Simulation summary

According to r²SCAN+rVV10, LuSAt (Pmmn) has an exfoliation energy of 13.6 meV/Å², an exfoliation energy of 48 meV/atom, a layer ionisation energy of 6.14 eV and a layer electron affinity of 3.47 eV.

At the r²SCAN+rVV10 level, palladium ditelluride (Cmce) shows an exfoliation energy of 31.9 meV/Å², an exfoliation energy of 149 meV/atom and an exfoliation energy from a better stacking of 32.7 meV/Å².